Simulation summary

Formula & Space group & Functional & Result \\
\hline
In2Al3As3P2 & Imm2 & PBEsol & volume of the unit cell 475.9 Å³; number of atoms in the cell 20 \\
ZrTi$_7$N$_4$ & Amm2, #38 & GFN1-xTB (tight binding) & cell volume V 298.0 Å³; number of formula units Z 2 \\
Nd$_4$Mg$_3$Co$_2$ & P2/m, #10 & r²SCAN & cell volume V (9 atoms) 234.1 Å³; volume per atom 26.01 Å³ \\
Ti$_3$MoN$_4$ & Cmmm, #65 & PET-OMat-S (machine-learned potential) & unit-cell volume (Z = 2) 155.7 Å³ \\
rubidium metaborate & R$\bar{3}$c, #167 & revTPSS & conventional cell volume (hexagonal axes) 1207 Å³; number of formula units Z 18 \\
lead diselenide & Fm$\bar{3}$m, #225 & TM & conventional cell volume (12 atoms) 344.7 Å³; volume per atom 28.72 Å³ \\
Ga$_2$Al$_2$SiO$_8$ & Cm, #8 & PBEsol & volume of the unit cell (26 atoms) 261.7 Å³ \\
Ta$_3$Fe$_7$CoSn & R3m, #160 & PET-OMat-S (machine-learned potential) & unit-cell volume (hexagonal axes, Z = 3) 480.9 Å³ \\
LiMgSn4 & P4/mmm & r²SCAN & conventional cell volume 286.7 Å³; number of formula units Z 2 \\
Ti$_3$SIBr$_6$ & P3m1, #156 & r2SCAN+U+rVV10 & unit cell volume 307.7 Å³; number of formula units Z 1; volume per atom 27.97 Å³ \\
fcc aluminum & - & r²SCAN & unit cell volume (4 atoms) 63.64 Å³ \\
TiWAl & Fmm2 & HISS & cell volume V (Z = 12) 565.4 Å³; volume per atom 15.71 Å³ \\